Calculated properties

When ordered Sr4Sb0.5As2.5 (I-4) is calculated with r2SCAN+rVV10, the ⟨V_Bader⟩(Sr) is 20.6 Å3, the ⟨V_Bader⟩(Sb) is 49.2 Å3 and the ⟨V_Bader⟩(As) is 43.1 Å3. When K3ScCl6 (R-3) is calculated with r2SCAN+rVV10, the ⟨V_Bader⟩(K) is 21.5 Å3, the ⟨V_Bader⟩(Sc) is 9.6 Å3 and the ⟨V_Bader⟩(Cl) is 35.4 Å3. When ScTaRh2Sb2 (Pmn21) is calculated with DFT-r2SCAN, the ⟨V_Bader⟩(Sc) is 11.3 Å3, the ⟨V_Bader⟩(Ta) is 15.7 Å3, the ⟨V_Bader⟩(Rh) is 21.4 Å3 and the ⟨V_Bader⟩(Sb) is 25.1 Å3. We ran DFT-r2SCAN on Ta4C2N (R-3m) and found that its ⟨V_Bader⟩(Ta) is 13.1 Å3, its ⟨V_Bader⟩(C) is 10.9 Å3 and its ⟨V_Bader⟩(N) is 11.2 Å3. When C6H14F2MoN2O4 (C2/c) is calculated with r2SCAN+rVV10, the ⟨V_Bader⟩(N) is 11.3 Å3, the ⟨V_Bader⟩(H) is 5.8 Å3, the ⟨V_Bader⟩(Mo) is 9.0 Å3, the ⟨V_Bader⟩(C) is 8.4 Å3, the ⟨V_Bader⟩(O) is 16.3 Å3 and the ⟨V_Bader⟩(F) is 15.6 Å3. We ran DFT-r2SCAN on LaPtCu4 (P-6m2) and found that its ⟨V_Bader⟩(La) is 20.7 Å3, its ⟨V_Bader⟩(Pt) is 20.6 Å3 and its ⟨V_Bader⟩(Cu) is 14.0 Å3. When Pd3Cu2Si (Cmmm) is calculated with DFT-r2SCAN, the ⟨V_Bader⟩(Pd) is 15.6 Å3, the ⟨V_Bader⟩(Cu) is 11.2 Å3 and the ⟨V_Bader⟩(Si) is 10.4 Å3. When Y2Ru3Rh (R-3m) is calculated with DFT-r2SCAN, the ⟨V_Bader⟩(Y) is 14.3 Å3, the ⟨V_Bader⟩(Ru) is 19.1 Å3 and the ⟨V_Bader⟩(Rh) is 19.8 Å3.